In2Ga2AsP2Sb (P2); SevenNet-l3i5 (machine-learned potential); cell volume V (8 atoms) 211.7 Å³; volume per atom 26.46 Å³
LaAu2Zn2 (I4/mmm); HISS+SOC; volume of the conventional unit cell 210.1 Å³; number of formula units Z 2